DFT results

Calculations on hexagonal Cu9Mg2Sr (P6_3/mmc, hexagonal) with DFT (r2SCAN) yield a states at the Fermi level of 0.36 per eV per atom.
With DFT (r2SCAN), we obtain for tetragonal AgPt2Ba5 (I4/mcm, tetragonal) an interband ε2 (3 eV) of 6.2 and an interband ε2 (5 eV) of 3.5.
With hybrid DFT (HSE06), we obtain for Y_{Pd}^× in orthorhombic Al4AuPdY2 (Amm2, orthorhombic) (32 atoms per supercell, pure elements as reference) (remark: doubtful: it includes the strain energy of another functional's geometry) a defect formation energy of 4.71 eV.
With PBEsol+D3(BJ), we obtain for triclinic C12H12Br4CuN2 (P-1, triclinic) (remark: doubtful: a missing or small moment may come from starting with too little spin, or none) a density of states within about 0.4 eV of the Fermi level of 0.092 states/eV per atom.
With r2SCAN+rVV10, we obtain for monoclinic In5KBr6 (C2/m, monoclinic) a distance to the next valence band of 0.44 eV.
With r2SCAN with spin–orbit coupling, we obtain for holes in AgCs2SbCl6 double perovskite a Seebeck coefficient at 900 K (doping 1e+18 per cm³) of 659 μV/K, a Seebeck coefficient at 900 K (doping 1e+19 per cm³) of 461 μV/K, a Seebeck coefficient at 900 K (doping 1e+20 per cm³) of 265 μV/K and a Seebeck coefficient at 900 K (doping 1e+21 per cm³) of 80 μV/K.
With MS1, we obtain for tetragonal NbNaRb2Se4 (I-42m, tetragonal) a volume of 33.5 Å³ per atom.
Calculations on orthorhombic Ga6PAs5 (C222, orthorhombic) with PET-OMAD-S (machine-learned potential) yield a lowest optical phonon at the zone centre (negative if imaginary) of 67.49 cm⁻¹, a mean lattice thermal conductivity at 300 K of 23.33 W/(m K) and a mean lattice thermal conductivity at 300 K with a single isotope of each element of 23.63 W/(m K).
Calculations on FrLiMgS2 (I-4m2) with r2SCAN+rVV10 yield an energy above hull of 0.0 meV/atom, a density of 4.22 g/cm³ and a formation energy with spin-orbit coupling of -1.592 eV/atom.
With r2SCAN+rVV10, we obtain for La-terminated X1 oxyorthosilicate-type La2SiO5(010) covered by Ru(0001) (remark: this method failed a lab check: a work of adhesion's change between two substrates) a work of separation of 1.21 J/m², a work of adhesion (at most twice the metal's surface energy) of 1.21 J/m² and a contact angle of 129 degrees.
Calculations on monoclinic Pt2Y6Se3S (C2/m, monoclinic) with DFT (r2SCAN) yield a states at the Fermi level of 0.50 per eV per atom.
Calculations on a free-standing 2D crystal of monoclinic MnRhSe4 (P2/m, monoclinic) (layer count 2) with r2SCAN+rVV10 yield a mean distance to the nearest neighbour of 2.461 Å, a height between the outermost atoms of 8.291 Å and a mean spacing of the layers of 5.460 Å.
With DFT (r2SCAN), we obtain for the monoclinic CuAg2P4O12(001) surface (C2/c, monoclinic) (O-terminated, with O and P beneath) a tensile surface stress averaged over directions of 0.4 N/m.
With r2SCAN+rVV10 and r2SCAN, we obtain for monoclinic ordered Mg0.5Hg0.5Se (Cm, monoclinic) an elastic constant (C11) of 79.7 GPa, an elastic constant (C12) of 35.9 GPa, an elastic constant (C13) of 39.0 GPa, an elastic constant (C22) of 77.4 GPa, an elastic constant (C23) of 44.0 GPa and an elastic constant (C33) of 68.3 GPa.
Calculations on ZrHfNbN3 (P3m1) (-2.25% biaxial strain in the (0001) plane, other dimensions held) with r2SCAN+SOC yield a density of states within about 0.2 eV of the Fermi level of 0.322 states/eV per atom, an energy relative to the unstrained cell of 24.75 meV/atom and a mean in-plane stress, positive in tension of -16.11 GPa.
With DFT (r2SCAN), we obtain for tetragonal Bi4Pd4Zr3 (I-42m, tetragonal) (T/K = 300) a median free path (heat carriers) of 140 nm, a median speed (heat carriers) of 1.9 km/s and a median lifetime (heat carriers) of 58 ps.
With r2SCAN with spin–orbit coupling, we obtain for tetragonal PtRh2Ni (I-4m2, tetragonal) an orbital moments (spins along c, Ni) of 0.056 μB.
Calculations on NbRuPtGa (I-4m2) with DFT (r2SCAN) yield a plasma frequency of 2.11 eV, a rms Fermi velocity of 3.91 ×10⁵ m/s, a resistivity times mean free path of 49.7 ×10⁻¹⁶ Ω m², a lowest plasma frequency of 1.61 eV, a highest plasma frequency of 2.87 eV and a resistivity times mean free path along best axis of 26.5 ×10⁻¹⁶ Ω m².
Calculations on monoclinic Pm3OSF5 (Pm, monoclinic) with DFT (r2SCAN) yield an electron mass (along b) of 0.38 m_e, an electron mass (along a) of 1.1 m_e and an electron mass (normal to the ab plane) of 1.2 m_e.
With DFT (PBEsol), we obtain for Sr2ZnAgP2 (P-6m2) (remark: without LO-TO splitting) a top optical phonon of 311 cm⁻¹.
With DFT (r2SCAN), we obtain for monoclinic CdCu2SiS3Se (Cm, monoclinic) a lattice constant a of 7.825 Å, a lattice constant b of 7.810 Å, a lattice constant c of 6.472 Å, a density of 4.625 g/cm³, a mean distance to the nearest neighbour of 2.252 Å and a β of the conventional cell of 126.5 °.
With hybrid DFT (HSE06), we obtain for Si_{Ga} in wurtzite GaN (P6_3mc, hexagonal) (remark: further charges may be stable) a transition level below conduction band (+1/0) of 0.03 eV. As measured, GaN (P63mc) has a defect level below the conduction band of 27 meV (for Si, donor, approximate thermal activation energy, temperature-independent prefactor assumed, variable-temperature Hall).
Calculations on a ZnTe(110)/GeS(001) junction, lattice match 2 with r2SCAN+rVV10 yield a work of separation of 0.239 J/m², a shortest distance across of 2.50 Å and an interface dipole of 0.0726 eV.
Calculations on tetragonal Al3CuPd4La2 (P-4m2, tetragonal) with DFT (r2SCAN) yield an energy of formation of -0.78 eV per atom.
Calculations on holes in In5S5Br (Pmn21) with HSE06 with spin–orbit coupling yield a Seebeck coefficient at 600 K (doping 1e+18 per cm³) of 582 μV/K, a Seebeck coefficient at 600 K (doping 1e+19 per cm³) of 384 μV/K, a Seebeck coefficient at 600 K (doping 1e+20 per cm³) of 191 μV/K and a Seebeck coefficient at 600 K (doping 1e+21 per cm³) of 38 μV/K.
Calculations on orthorhombic Co2La3Ge7 (Cmmm, orthorhombic) with DFT (r2SCAN) yield an electrons per atom (filled shells, La 5d) of 2.3, a band centre from the Fermi level (filled shells, La 5d) of -2.87 eV, an electrons per atom (filled shells, La 4f) of 0.2, a band centre from the Fermi level (filled shells, La 4f) of -1.62 eV, an electrons per atom (filled shells, Co 3d) of 8.0 and a band centre from the Fermi level (filled shells, Co 3d) of -1.78 eV.
Calculations on rhombohedral SnAuSe2 (R-3m, rhombohedral) with DFT (r2SCAN) yield a mean interband ε2 from 800 to 2500 nm of 13.
Calculations on orthorhombic CuLa4N2 (Cmcm, orthorhombic) with DFT (r2SCAN) yield an energy of formation of -0.86 eV per atom.
With DFT (r2SCAN), we obtain for tetragonal ZnAgAsS4 (I-4, tetragonal) a computed band gap of 1.78 eV.
Calculations on orthorhombic InYbBa2Se5 (Cmc2_1, orthorhombic) with hybrid DFT (HSE06) yield a computed least direct gap of 1.50 eV.
Calculations on Pr_{Cd} in rhombohedral GaCdSbS (R3m, rhombohedral) (growth conditions most conducive to defect formation) with r2SCAN+rVV10 with HSE06 band edges yield a formation energy with Fermi level at valence band top (charge +1) of 1.19 eV and a formation energy with Fermi level at valence band top (charge 0) of 2.09 eV.
With r2SCAN with spin–orbit coupling, we obtain for electrons as charge carriers in monoclinic Ca3Sr2Sb4 (P2_1/c, monoclinic) (remark: The undoped crystal's own electrons and holes change the coefficient by 10 μV/K or more up to 10¹⁸ per cm³ at 300 K, up to 10²⁰ at 600 K and up to 10²⁰ at 900 K, and the second set's often at heavier doping and lower temperature too. Those values hang on the gap, and on giving electrons and holes the same relaxation time. r2SCAN usually makes a gap too narrow. HSE06 gives these bands a gap of 0.52 eV) a Seebeck coefficient at 300 K (doping 1e+18 per cm³) of -513 μV/K, a Seebeck coefficient at 300 K (doping 1e+19 per cm³) of -491 μV/K, a Seebeck coefficient at 300 K (doping 1e+20 per cm³) of -295 μV/K and a Seebeck coefficient at 300 K (doping 1e+21 per cm³) of -95 μV/K.